Calculated properties

BiCdS2Cl in Pnma, No. 62, gap: own, wavelength: 494, thickness: 500
functional: r2SCAN+rVV10 with independent particles and r2SCAN+rVV10's gap, where absorption reaches 1 per μm
photon energy at which absorption reaches 1 per μm: 2.61 eV

Hg6(PF6)Te4F3 in I4/m, No. 87
functional: r2SCAN with independent particles and HSE06's gap, where absorption reaches 1 per μm
remark: 0.40 eV above the gap
photon energy at which absorption reaches 1 per μm: 3.51 eV

Sr3LaSbTe3 in P4/mmm, No. 123
functional: r2SCAN+rVV10 with independent particles and HSE06's gap, where absorption reaches 1 per μm
photon energy at which absorption reaches 1 per μm: 0.51 eV

LiRaP in P4/nmm
functional: r2SCAN+rVV10 with independent particles and HSE06's gap, where absorption reaches 1 per μm
photon energy at which absorption reaches 1 per μm: 0.85 eV